Compound & Space group & Theory & Result \\
\hline
V4InSnC2 & P-6m2 & r2SCAN & average partial charge on vanadium by Bader partitioning 1.21 e; average partial charge on indium by Bader partitioning -0.53 e; average partial charge on tin by Bader partitioning -0.61 e; average partial charge on carbon by Bader partitioning -1.85 e \\
Sc2TiGaN & P4/mmm & r2SCAN & average partial charge on scandium by Bader partitioning 1.49 e; average partial charge on titanium by Bader partitioning 1.12 e; average partial charge on gallium by Bader partitioning -2.04 e; average partial charge on nitrogen by Bader partitioning -2.06 e \\
CsBiTeO6 & P312 & r2SCAN & average partial charge on cesium by Bader partitioning 0.93 e; average partial charge on bismuth by Bader partitioning 2.60 e; average partial charge on tellurium by Bader partitioning 3.35 e; average partial charge on oxygen by Bader partitioning -1.15 e \\
K2La2USe6 & C2/m & r2SCAN+rVV10 & average partial charge on potassium by Bader partitioning 0.82 e; average partial charge on lanthanum by Bader partitioning 1.85 e; average partial charge on uranium by Bader partitioning 2.01 e; average partial charge on selenium by Bader partitioning -1.22 e \\
Y2CoIrB2N2 & P-4m2 & r2SCAN & average partial charge on yttrium by Bader partitioning 1.96 e; average partial charge on cobalt by Bader partitioning -0.01 e; average partial charge on iridium by Bader partitioning -0.99 e; average partial charge on boron by Bader partitioning 0.64 e; average partial charge on nitrogen by Bader partitioning -2.10 e \\
C7H14N4OS & P-1 & r2SCAN+rVV10 & average partial charge on carbon by Bader partitioning 0.34 e; average partial charge on hydrogen by Bader partitioning 0.15 e; average partial charge on oxygen by Bader partitioning -0.78 e; average partial charge on nitrogen by Bader partitioning -0.90 e; average partial charge on sulfur by Bader partitioning -0.06 e \\
RbPb2Ta3O10 & P4/mmm & r2SCAN & average partial charge on rubidium by Bader partitioning 0.91 e; average partial charge on lead by Bader partitioning 1.46 e; average partial charge on tantalum by Bader partitioning 2.98 e; average partial charge on oxygen by Bader partitioning -1.28 e \\
Ce5CuSn3 & P63/mcm & r2SCAN & average partial charge on cerium by Bader partitioning 1.20 e; average partial charge on copper by Bader partitioning -0.81 e; average partial charge on tin by Bader partitioning -1.72 e \\